{"compound": "Y2RhSi", "space_group": "Amm2, no. 38", "method": "r²SCAN", "theoretical density [g/cm^3]": 5.847, "average nearest-neighbor distance [Å]": 2.735, "unit-cell parameter a [Å]": 4.002, "b lattice parameter [Å]": 4.131, "cell parameter along the c axis [Å]": 10.61, "average Rh-site bond length (2 nearest neighbors) [Å]": 2.501}
{"compound": "Ni2PtSi4", "space_group": "C2/m, no. 12", "method": "r²SCAN", "theoretical density [g/cm^3]": 7.46, "formation energy with respect to competing phases [meV per atom]": 18, "cohesive energy per atom [eV/atom]": 5.28, "Fermi-level density of states [per eV per atom]": 0.26}
{"compound": "La4CoN", "space_group": "C2/m, no. 12", "method": "r2SCAN+rVV10", "theoretical density [g/cm^3]": 6.20}
{"compound": "Ti4NiSi", "space_group": "P4/mcc, no. 124", "method": "r²SCAN", "theoretical density [g/cm^3]": 5.05}
{"compound": "SrMgSi", "space_group": "Pnma, no. 62", "method": "LAK", "theoretical density [g/cm^3]": 3.06, "formation energy with respect to competing phases [meV per atom]": 20}
{"compound": "MoCrB2", "space_group": "I41md, no. 109", "method": "r²SCAN", "theoretical density [g/cm^3]": 7.48, "cohesive energy per atom [eV/atom]": 5.82, "Fermi-level density of states [per eV per atom]": 0.482}
{"compound": "V5W2Fe", "space_group": "I4/mmm", "method": "r²SCAN", "theoretical density [g/cm^3]": 10.3}
{"compound": "CaB2O4", "space_group": "Pbcn", "expt.": "density 2.702 g/cm³ (I)", "method": "r²SCAN", "theoretical density [g/cm^3]": 2.71, "formation energy with respect to competing phases [meV per atom]": 22, "cohesive energy per atom [eV/atom]": 6.60}
{"compound": "Li3Ta2BiO9", "space_group": "P-3m1, no. 164", "method": "HSE", "theoretical density [g/cm^3]": 6.472, "average nearest-neighbor distance [Å]": 2.030, "unit-cell parameter a [Å]": 5.549, "cell parameter along the c axis [Å]": 7.080, "average Li-site bond length (12 nearest neighbors) [Å]": 2.755}
{"compound": "Mn3Fe2GaGe2", "space_group": "Cmcm, no. 63", "method": "r²SCAN", "theoretical density [g/cm^3]": 7.47, "cohesive energy per atom [eV/atom]": 3.87, "Fermi-level density of states [per eV per atom]": 0.411}
{"compound": "NiAuSn4", "space_group": "P4/mmm, no. 123", "method": "r²SCAN", "theoretical density [g/cm^3]": 8.912, "average nearest-neighbor distance [Å]": 2.763, "unit-cell parameter a [Å]": 4.529, "cell parameter along the c axis [Å]": 6.634, "average Ni-site bond length (8 nearest neighbors) [Å]": 2.740}
{"compound": "Sr4PbTe5", "space_group": "I4/mmm", "method": "r²SCAN", "theoretical density [g/cm^3]": 5.340, "average nearest-neighbor distance [Å]": 3.321, "unit-cell parameter a [Å]": 4.716, "cell parameter along the c axis [Å]": 33.43, "average Pb-site bond length (6 nearest neighbors) [Å]": 3.326}
{"compound": "W4N8H7", "space_group": "R3m, no. 160", "method": "rev-vdW-DF2", "theoretical density [g/cm^3]": 8.93, "formation energy with respect to competing phases [meV per atom]": 30, "Fermi-level density of states [per eV per atom]": 0.10}
{"compound": "Au7Sn2C", "space_group": "P42/mmc", "method": "r²SCAN", "theoretical density [g/cm^3]": 14.04, "formation energy with respect to competing phases [meV per atom]": 300, "cohesive energy per atom [eV/atom]": 3.56, "Fermi-level density of states [per eV per atom]": 0.33}
{"compound": "Sr4AsSbBr2", "space_group": "P2/m, no. 10", "method": "r²SCAN", "theoretical density [g/cm^3]": 4.172, "average nearest-neighbor distance [Å]": 3.188, "unit-cell parameter a [Å]": 7.902, "b lattice parameter [Å]": 4.672, "cell parameter along the c axis [Å]": 8.114, "interaxial angle β in the conventional cell [°]": 110.1}
{"compound": "Zr2WB4N", "space_group": "R-3m", "method": "r²SCAN", "theoretical density [g/cm^3]": 8.74, "formation energy with respect to competing phases [meV per atom]": 149, "cohesive energy per atom [eV/atom]": 7.03, "Fermi-level density of states [per eV per atom]": 0.22}
{"compound": "BiNiO2F", "space_group": "P4mm", "method": "r2SCAN+rVV10", "theoretical density [g/cm^3]": 8.20, "formation energy with respect to competing phases [meV per atom]": 80, "cohesive energy per atom [eV/atom]": 4.42}
{"compound": "normal spinel magnesium orthostannate", "expt.": "density 4.74 g/cm³", "method": "r²SCAN", "theoretical density [g/cm^3]": 4.88, "formation energy with respect to competing phases [meV per atom]": 37, "cohesive energy per atom [eV/atom]": 5.05}
{"compound": "La3SiTe2", "space_group": "C2/c, no. 15", "method": "r2SCAN+rVV10", "theoretical density [g/cm^3]": 5.92, "formation energy with respect to competing phases [meV per atom]": 14, "cohesive energy per atom [eV/atom]": 5.31, "Fermi-level density of states [per eV per atom]": 0.37}
{"compound": "Ba2PtZn", "space_group": "R3m, no. 160", "method": "r2SCAN+rVV10", "theoretical density [g/cm^3]": 6.06}
{"compound": "Sc2YAlN4", "space_group": "P4mm, no. 99", "method": "HSE", "theoretical density [g/cm^3]": 4.664, "average nearest-neighbor distance [Å]": 2.117, "unit-cell parameter a [Å]": 3.215, "cell parameter along the c axis [Å]": 9.022, "average Y-site bond length (6 nearest neighbors) [Å]": 2.306}
{"compound": "RuIrO3", "space_group": "P21/m, no. 11", "method": "r²SCAN", "theoretical density [g/cm^3]": 9.46, "formation energy with respect to competing phases [meV per atom]": 349, "cohesive energy per atom [eV/atom]": 5.05, "Fermi-level density of states [per eV per atom]": 0.36}
{"compound": "Fr5BiH2", "space_group": "Cmmm, no. 65", "method": "r2SCAN+rVV10", "theoretical density [g/cm^3]": 6.29, "formation energy with respect to competing phases [meV per atom]": 0}
{"compound": "AgGa3", "space_group": "P4/mmm, no. 123", "method": "r²SCAN", "theoretical density [g/cm^3]": 7.452, "average nearest-neighbor distance [Å]": 2.914, "unit-cell parameter a [Å]": 4.121, "cell parameter along the c axis [Å]": 4.160, "average Ag-site bond length (12 nearest neighbors) [Å]": 2.923}